Simulation summary

Q: What does DFT (r2SCAN) give for Sr-åkermanite (Sr2MgSi2O7) (P-421m)?
A: The in-plane (ab) hole effective mass is 18 mₑ and the hole mass parallel to the c-axis is 1.7 mₑ.

Q: What does r²SCAN+U give for tetragonal Li6FeBr6Cl2 (#139)?
A: The hole mass parallel to the c-axis is 32 mₑ.

Task: estimate the r²SCAN+rVV10 result for RbGaBr3 (P21/c).
Answer: hole effective mass mh* at 15° from [100] 4.0 mₑ, hole effective mass at 15° from the c* axis 5.4 mₑ and effective hole mass parallel to b 9.1 mₑ

Q: What does r²SCAN+rVV10 give for CuScSnTe3 (Cmcm)?
A: The mh* (∥ a) is 0.20 mₑ, the effective hole mass parallel to b is 0.71 mₑ and the hole mass parallel to the c-axis is 0.80 mₑ.

Task: estimate the DFT (r2SCAN) result for CdTh2N2Se2 (P42/nmc).
Answer: in-plane (ab) hole effective mass 0.78 mₑ and hole mass parallel to the c-axis 1.4 mₑ

Task: estimate the r²SCAN+rVV10 result for monoclinic TlCu2BrCl2 (#11).
Answer: mh* (6° from c) 3.5 mₑ, effective hole mass parallel to b 8.5 mₑ and hole effective mass at 6° from the normal to the bc plane 12 mₑ

Task: estimate the r²SCAN+U result for monoclinic ZnGaVO4 (#12).
Answer: effective hole mass parallel to b 4.6 mₑ and hole effective mass at 16° from the c* axis 30 mₑ

Task: estimate the r²SCAN+U+rVV10 result for rhombohedral CrF3·9H2O (#146).
Answer: in-plane (ab) hole effective mass 50 mₑ

Q: What does r²SCAN+rVV10 give for C13H11ClF3NO2 (P-1)?
A: The hole effective mass mh* at 6° from [100] is 5.3 mₑ, the hole mass along an axis tilted 13° from [011] is 14 mₑ and the hole mass along an axis tilted 8° from [01−1] is 37 mₑ.

Q: What does r²SCAN+rVV10 give for monoclinic C5H7Br3N2 (#14)?
A: The effective hole mass parallel to b is 9.6 mₑ, the hole effective mass at 3° from the normal to the bc plane is 15 mₑ and the mh* (3° from c) is 21 mₑ.

Task: estimate the r²SCAN+rVV10 result for Rb3CeSc3Se8 (R-3m).
Answer: in-plane (ab) hole effective mass 0.69 mₑ and hole mass parallel to the c-axis 19 mₑ

Q: What does DFT (r2SCAN) give for K2PdO2 (Immm)?
A: The mh* (∥ a) is 1.0 mₑ and the effective hole mass parallel to b is 3.8 mₑ.

Q: What does DFT (r2SCAN) give for monoclinic Be2Si2AsP3 (#5)?
A: The hole effective mass mh* at 19° from [100] is 0.34 mₑ, the effective hole mass parallel to b is 0.41 mₑ and the hole effective mass at 19° from the c* axis is 0.51 mₑ.

Task: estimate the r²SCAN+rVV10 result for monoclinic C15H18O3S2 (#9).
Answer: effective hole mass parallel to b 2.1 mₑ and mh* (∥ a) 7.3 mₑ

Task: estimate the DFT (r2SCAN) result for orthorhombic CaRuO4 (#60).
Answer: hole mass parallel to the c-axis 2.1 mₑ, mh* (∥ a) 12 mₑ and effective hole mass parallel to b 13 mₑ

Q: What does r²SCAN+rVV10 give for CsTl2U3S8 (Cm)?
A: The mh* (∥ a) is 3.8 mₑ and the effective hole mass parallel to b is 9.8 mₑ.